Formula & Symmetry & Functional & Result \\
\hline
Mo2Ti2C3 & C2/m, no. 12 & DFT (PBEsol) & unit-cell volume (Z = 2) 155.1 Å³; volume per atom 11.08 Å³ \\
Hf2CsBr9 & P2/c, no. 13 & r2SCAN+rVV10 & unit-cell volume 792.5 Å³; number of formula units Z 2; volume per atom 33.02 Å³ \\
PdRb2Se2 & Immm, no. 71 & r2SCAN+rVV10 & unit-cell volume (Z = 2) 288.2 Å³ \\
Sn3Fe2Mn & Cmmm, no. 65 & DFT (PBEsol) & unit-cell volume 207.5 Å³; number of formula units Z 2 \\
Zn2SnRb2Te4 & C2/m, no. 12 & PET-MAD-S 1.6 (machine-learned potential) & unit-cell volume (Z = 2) 616.0 Å³; volume per atom 34.22 Å³ \\
SnInAu4Y2 & R-3m, no. 166 & r2SCAN meta-GGA & unit-cell volume (hexagonal axes) 508.6 Å³; number of atoms in the cell 24; volume per atom 21.19 Å³ \\
YbCs2I4 & I4/mmm, no. 139 & r2SCAN+rVV10 & unit-cell volume 692.9 Å³; number of formula units Z 2; volume per atom 49.49 Å³ \\
In2Al5P7 & R3m & r2SCAN meta-GGA & unit-cell volume (hexagonal axes, Z = 3) 919.1 Å³ \\
ScAu2AsSe4 & I-4, no. 82 & DFT (PBEsol) & unit-cell volume (Z = 2) 421.5 Å³ \\
PdMgCa & P4/nmm, no. 129 & DFT (PBEsol) & unit-cell volume 133.4 Å³; number of formula units Z 2 \\
TlOCN & Ima2, no. 46 & r2SCAN meta-GGA & unit-cell volume (16 atoms) 283.7 Å³ \\
HfMn6Sn6 & P6/mmm & DFT (PBEsol) & unit-cell volume 215.7 Å³; number of formula units Z 1 \\
TiSiC2 & P63mc, no. 186 & PET-OMAD-S (machine-learned potential) & unit-cell volume 93.08 Å³; number of atoms in the cell 8; volume per atom 11.64 Å³ \\
Ga4AsP3 & P-43m & DFT (PBEsol) & unit-cell volume 165.5 Å³; number of atoms in the cell 8 \\
Mo4Te3 & R-3m, no. 166 & DFT-LDA & unit-cell volume (hexagonal axes) 404.6 Å³; number of formula units Z 3 \\
Ni12WGe3 & Im-3m, no. 229 & DFT (PBEsol) & unit-cell volume (32 atoms) 355.8 Å³ \\